- Tl₂VI₂Br₄ [Immm]: r2SCAN+U+rVV10 hole effective mass along the b axis 0.75 m_e, hole effective mass along the a axis 0.96 m_e, mh* (∥ c) 1.6 m_e
- C12H23N2P [Cmc21]: r2SCAN+rVV10 number of 2p electrons per carbon atom in filled states 3.0, mean energy of the filled carbon 2p states measured from the valence band edge -4.63 eV, number of 1s electrons per hydrogen atom in filled states 0.6, mean energy of the filled hydrogen 1s states measured from the valence band edge -4.74 eV, number of 3p electrons per phosphorus atom in filled states 2.7, mean energy of the filled phosphorus 3p states measured from the valence band edge -2.26 eV
- Fm-3m Pd(100) on I4/mmm Ba2ZnN2(001): r2SCAN+rVV10 with HSE06 band edges (remark: this method failed a lab check: a barrier's change between two metals on one substrate) Schottky barrier to the conduction band 0.75 eV, Schottky barrier to the valence band 0.44 eV
- MgPtGa₂ [Cmcm]: r2SCAN average Mg Bader charge 1.62 e, average Pt Bader charge -1.97 e, average Ga Bader charge 0.18 e
- Y3InN [P63/mmc]: r2SCAN log-log slope of magnetic moment versus volume 0.07, bulk modulus of elasticity 71.2 GPa
- YTiSb [P4/nmm]: r2SCAN formation energy -0.88 eV/atom
- Ba3TiMo2O9 [C2]: r2SCAN+U effective mass of electrons in the [101] direction 2.1 m_e, electron m* at 19° relative to [10−1] 7.8 m_e, b-axis electron effective mass 12 m_e
- Sr₄CuGa₃ [Pmm2]: r2SCAN (remark: metallic, and in good metals electrons carry most of the heat) B/G 2.12, longitudinal wave speed cL 3.43 km/s, transverse wave speed cT 1.85 km/s, mean acoustic wave velocity 2.06 km/s, θD 197 K, minimum lattice thermal conductivity κ_min 0.41 W/m-K
- Rh₂VSi [Cmcm]: r2SCAN number of 4d electrons per rhodium atom in filled states 8.3, normalized first moment of the occupied Rh 4d projected density of states about EF -3.32 eV, number of 3d electrons per vanadium atom in filled states 3.7, normalized first moment of the occupied V 3d projected density of states about EF -2.09 eV, number of 3p electrons per silicon atom in filled states 2.8, normalized first moment of the occupied Si 3p projected density of states about EF -4.69 eV
- Fm-3m NaI(110) on Cm B4C(010): r2SCAN+rVV10 shortest film–substrate distance 2.24 Å, dipole potential step across the interface -0.561 eV
- Ba₇Sb₄O [C2/m]: r2SCAN+rVV10 band gap pressure coefficient -51.5 meV/GPa, calculated band gap volume deformation potential 1.27 eV, calculated derivative of the smallest direct gap with respect to ln V 1.31 eV, bulk modulus of elasticity 24.6 GPa
- SrPd₁₂ [I4/mmm]: r2SCAN DOS at EF 1.47 per eV per atom
- MgTiSiO₅ [Cc], calculated at 300 K: r2SCAN phonon frequency at which cumulative κ_lat reaches 50% of the total 80 cm⁻¹, phonon frequency at which cumulative κ_lat reaches 90% of the total 295 cm⁻¹
- CsTiI3 [C2/c]: r2SCAN+U+rVV10 root-mean-square displacement of Cs along one axis at 0 K 0.058 Å, root-mean-square displacement of Ti along one axis at 0 K 0.052 Å, root-mean-square displacement of I along one axis at 0 K 0.049 Å
- Ba₂LuAgO₄ [P4/mmm]: DD-r2SCANH calculated direct gap Eg,dir 3.960 eV
- Li₂FeO₃ [C2]: r2SCAN+U energy above the ground-state hull 0.0 meV per atom, crystallographic density Dx 3.81 g/cc